Crystal	Symmetry	Functional	Lattice vibrational free energy at 50 K [meV per atom]	Lattice vibrational free energy at 100 K [meV per atom]	Lattice vibrational free energy at 200 K [meV per atom]	Lattice vibrational free energy at 298 K [meV per atom]	Lattice vibrational free energy at 600 K [meV per atom]	Lattice vibrational free energy at 1000 K [meV per atom]
tetragonal BaGd2PdO5	P4/mbm	DFT-r2SCAN	50	47	34	11	-98	-300
cubic ScRh3	Pm-3m	DFT-r2SCAN	30	27	9	-20	-153	-388
PrCd	Pm-3m	DFT-r2SCAN	13	3	-32	-79	-269	-581
tetragonal BaPr2Sc2O7	P42/mnm	DFT-r2SCAN	55	54	43	23	-74	-260
trigonal LiPdAlF6	P-31c	DFT-r2SCAN	61	60	51	34	-54	-227
NaNiIO6	P312	DFT-r2SCAN	76	75	68	54	-22	-178
monoclinic CsAlF4·2H2O	C2/c	DFT-r2SCAN	145	143	133	118	41	-107
monoclinic Sr6Y2Al4O15	C2	DFT-r2SCAN	63	61	49	30	-67	-250
monoclinic Ba2Cd2Sb3	C2/m	r²SCAN+rVV10	16	7	-25	-68	-247	-544
rock salt holmium(III) nitride	-	DFT-r2SCAN	51	49	37	16	-88	-283
Nd2Be2SiO7	P-421m	DFT-r2SCAN	86	85	79	67	-4	-149
MgGa2SiN4	I-42m	DFT-r2SCAN	89	88	83	72	8	-130
orthorhombic Sc2TiO5	Cmc21	DFT-r2SCAN	72	71	64	51	-25	-181
orthorhombic SrLaON	Pmma	DFT-r2SCAN	42	40	25	0.0	-116	-328
cubic Ba2TiSnO6	Fm-3m	DFT-r2SCAN	57	55	44	25	-70	-254
tetragonal ordered CdGe0.5Si0.5P2	I-4	DFT-r2SCAN	45	41	26	1	-114	-326
GaCrSnO6	P42nm	r²SCAN+U	72	71	64	50	-28	-185
tetragonal DyAgTe2	P-421m	r²SCAN+rVV10	15	7	-26	-70	-250	-549
monoclinic SrAl2TeO6	C2/c	DFT-r2SCAN	74	72	63	48	-35	-199
orthorhombic La2Te2S	Cmc21	r²SCAN+rVV10	22	15	-12	-50	-211	-485
monoclinic Ba2HOAt	C2/m	r²SCAN+rVV10	48	41	17	-16	-156	-398
monoclinic NbVO4	C2/m	r²SCAN+U	71	71	63	49	-29	-188
triclinic C12H14N4S2	P-1	r²SCAN+rVV10	213	211	206	197	152	56
monoclinic SrBi2O4	C2/m	r²SCAN+rVV10	48	45	29	3	-113	-324